compound & space group & case & method & average distance between Nb and its 6 nearest neighbours [Å] & average distance between V and its 6 nearest neighbours [Å] \\
\hline
Zr2NbVC2N2 & P2/m, #10 & 2 + 2 superlattice & r2SCAN meta-GGA & 2.265 & 2.218 \\